We ran HSE06 + SOC on SrBiO3 [#12] and found that its 600 K conductivity-to-relaxation-time ratio (undoped) is 0.00073 ×10¹⁸ per Ω m s and its 900 K conductivity-to-relaxation-time ratio (undoped) is 0.030 ×10¹⁸ per Ω m s. When TaPtS5 [#63] is calculated with HSE06 + SOC, the intrinsic σ/τ along c at 300 K is 87 ×10¹⁸ per Ω m s, the intrinsic σ/τ along c at 600 K is 94 ×10¹⁸ per Ω m s and the intrinsic σ/τ along c at 900 K is 98 ×10¹⁸ per Ω m s. We ran r2SCAN + SOC on InSbSe3 [Cmc21] (remark: The undoped crystal's own electrons and holes change the coefficient by 10 μV/K or more up to 10¹⁸ per cm³ at 600 K and up to 10¹⁹ at 900 K, and the second set's often at heavier doping and lower temperature too. Those values, of which some even have their sign reversed, hang on the gap, and on giving electrons and holes the same relaxation time. r2SCAN usually makes a gap too narrow. HSE06 gives these bands a gap of 0.58 eV) and found that its 300 K conductivity-to-relaxation-time ratio (undoped) is 0.00056 ×10¹⁸ per Ω m s, its 600 K conductivity-to-relaxation-time ratio (undoped) is 0.078 ×10¹⁸ per Ω m s and its 900 K conductivity-to-relaxation-time ratio (undoped) is 0.56 ×10¹⁸ per Ω m s. When CaGa2As2 [P63/mmc] is calculated with HSE06 + SOC, the 300 K conductivity-to-relaxation-time ratio (undoped) is 0.00017 ×10¹⁸ per Ω m s, the 600 K conductivity-to-relaxation-time ratio (undoped) is 0.042 ×10¹⁸ per Ω m s and the 900 K conductivity-to-relaxation-time ratio (undoped) is 0.35 ×10¹⁸ per Ω m s.